Calculated properties

AlNiNb (space group F-43m, no. 216)
functional: PBE
unit cell volume (12 atoms): 192.8 Å³
volume per atom: 16.07 Å³

RbCs$_3$Br$_3$I (space group Amm2, no. 38)
functional: PBEsol
volume of the conventional unit cell (16 atoms): 753.8 Å³
volume per atom: 47.11 Å³